First-principles data

Formula; Symmetry; System; Method; Remark; Result; experimental value
Sc4RhAu2Zn; R-3m; -; DFT (r2SCAN); -; "plasma frequency 4.50 eV; rms Fermi velocity 4.85 ×10⁵ m/s; resistivity times mean free path 12.3 ×10⁻¹⁶ Ω m²; lowest plasma frequency 3.90 eV; highest plasma frequency 4.77 eV; resistivity times mean free path along best axis 11.1 ×10⁻¹⁶ Ω m²"; -
BaAuZn2Ga; Imm2; -; DFT (r2SCAN); -; "nearest neighbours (Au–Ga) 2.63 Å; nearest neighbours (Zn–Ga) 2.63 Å; nearest neighbours (Ba–Au) 3.42 Å"; -
Hf3NiCu2Al3; P-62m; -; DFT (r2SCAN); -; "shear modulus 84.5 GPa; Young's modulus 213 GPa; Poisson ratio 0.26; density 9.36 g/cm³; hydrostatic bulk modulus 148 GPa; universal anisotropy index 0.64"; -
NaSO2; P2/c; (001) surface, 8.6 Å slab; DFT (r2SCAN); -; theoretical band gap 0.0 eV; -
Y3CoPd; P2_1/m; -; DFT (r2SCAN); -; largest spin moment within a sphere 1.43 μB; -
KAl2VO6; C2/c; -; r²SCAN+SOC; -; "valence spin splitting 0.00 meV; valence spin splitting coefficient α 0.00 eV Å; conduction spin splitting 0.00 meV; conduction spin splitting coefficient α 0.00 eV Å"; -
Sr3Ge2O7; I4/mmm; absolute temperature 300 K; DFT (r2SCAN); -; "lattice thermal conductivity within one 100 nm grain (a) 6.5 W/(m K); lattice thermal conductivity within one 100 nm grain (b) 6.5 W/(m K); lattice thermal conductivity within one 100 nm grain (c) 2.9 W/(m K)"; -
Li2SrMg10; Fmmm; (100) surface; DFT (r2SCAN); -; surface energy 0.7 J/m²; -
SnPtS3Te; P3m1; uniaxial strain ε = +0.8% along [11-20]; r²SCAN+rVV10; -; "lattice constant a 3.688 Å; lattice constant c 11.66 Å; density 6.463 g/cm³; mean distance to the nearest neighbour 2.551 Å; shortest distance from Pt to its first shell of neighbours 2.420 Å; longest distance from Pt to its first shell of neighbours 2.432 Å"; -
Ti; P6/mmm; (10-11) surface, ending in Ti over Ti and Ti; DFT (r2SCAN); -; work function 4.0 eV; Ti (P63/mmc): work function = 4.1 eV (polycrystal, preferred literature value)
Ho2Al3Ge4; Cmce; -; DFT (r2SCAN); -; "unscreened plasma energy of free electrons 3.72 eV; least unscreened plasma energy over polarisations 1.88 eV; lowest plasmon 16.11 eV; sunlight absorbed by an opaque piece 36 %; daylight through a 10 nm film 12 %; width of hyperbolic range 0.00 eV"; -
Fe4CoPd2Ni; I4/mmm; +1.2% biaxial strain in the (001) plane; DFT-PBEsol; -; "energy relative to the unstrained cell 2.615 meV/atom; mean in-plane stress, positive in tension 2.815 GPa"; -
WGaAl4; P6322; -; DFT (r2SCAN); -; "nearest neighbours (Ga–Al) 2.72 Å; nearest neighbours (W–Al) 2.72 Å; nearest neighbours (Al–Al) 2.74 Å"; -
monoclinic hafnium(IV) oxide; P2_1/c; C_O–Cu_i pair; DFT (r2SCAN); "the host may rearrange around C_O–Cu_i(+4); a level of C_O–Cu_i may be missing"; transition level above valence band (+4/0) 1.69 eV; -
KTl2MnBr6; P-1; -; hybrid DFT (HSE06); -; "theoretical least direct gap 1.04 eV; theoretical band gap with spin-orbit coupling 0.92 eV"; -
TlPrTe2; R-3m; -; r²SCAN+rVV10; -; "rms displacement along one axis at 298 K (Tl) 0.151 Å; rms displacement along one axis at 298 K (Pr) 0.102 Å; rms displacement along one axis at 298 K (Te) 0.104 Å"; -